Simulation summary

| formula | space group | theory | density of states within about 0.2 eV of the Fermi energy [states/eV per atom] | maximum atom-resolved spin moment [Bohr magnetons] | maximum magnitude of the site-projected orbital moment [Bohr magnetons] |
|---|---|---|---|---|---|
| Pt7Ni2 | #162 | PBEsol+SOC | 1.657 | 0.765 | 0.076 |